Calculated properties

V2Ni2SrO8 [I4_1cd] (temp. 300 K) was studied in r2SCAN+U, where its κL equals 2.0 W m-1 K-1, its monoisotopic lattice thermal conductivity equals 2.0 W m-1 K-1, its phonon thermal conductivity κph in grains of size 100 nm equals 1.7 W m-1 K-1, its lattice thermal diffusivity equals 0.78 mm²/s, its CV per unit volume equals 2.62 MJ/(m³ K) and its anharmonic phonon linewidth as a percentage of phonon frequency (weighted by heat capacity) equals 2.5.